Simulation summary

* PtGaAlO5 [P63mc]: r2SCAN meta-GGA ΔHf -1.78 eV/atom
* CaPbTl2Se2Br2 [R3m]: DFT-LDA (remark: doubtful: it includes the strain energy of another functional's geometry) ΔHf -1.18 eV/atom
* CaAs2S4 [R-3m]: PBEsol+D3 ΔHf -0.80 eV/atom
* GaSbNAs [Pmn2_1]: OFR2 ΔHf 0.14 eV/atom
* La3IrGe3 [C2/m]: r2SCAN meta-GGA ΔHf -0.92 eV/atom
* CaNbN2 [R-3m]: DFT (PBEsol) ΔHf -1.33 eV/atom
* NiAs-type MnAs: MS2 ΔHf -0.34 eV/atom [measured: formation enthalpy -13.7 kcal/mol (298 K)]
* Sc3Rh4Sn [R-3m]: r2SCAN meta-GGA ΔHf -0.99 eV/atom
* SnVO4 [I41md]: r2SCAN meta-GGA ΔHf -2.20 eV/atom
* Na2BeSe2 [Ibam]: r2SCAN meta-GGA ΔHf -1.16 eV/atom
* Ba3Rh [C2/m]: r²SCAN+rVV10 ΔHf -0.19 eV/atom
* TiCuAu [P6/mmm], 1 + 1 superlattice: PET-OMat-S (machine-learned potential) ΔHf -0.18 eV/atom